Within PBEsol, at the ground state's structure, SrCaO2 in #123 is found to have a Ce(III) 5d level depth below E_C (est.) of 0.28 eV. alpha-bismuth pyrostannate in #9 was studied in r2SCAN, where its C46 equals -4.1 GPa. Cd5Be3Se4Te4 in #160 was studied in PBEsol, where its density equals 5.529 g/cm³, its average nearest-neighbor distance equals 2.512 angstrom, its unit cell dimension a equals 4.184 angstrom, its lattice parameter c equals 84.13 angstrom and its mean distance d_avg of the 4 nearest atoms from the Be site equals 2.456 angstrom. Tl3GdBr6 in C2 was studied in r2SCAN+rVV10, where its density of states effective mass for electrons equals 22 m₀, its conduction band effective density of states N_c at 300 K equals 2.6e+21 cm^-3, its separation between the lowest conduction band and the next one of the same spin equals 0.04 eV, its exchange splitting between the conduction band minima of the two spin channels equals 0.51 eV, its hole effective mass m_p* equals 1.3 m₀ and its m_dh* equals 1.1 m₀.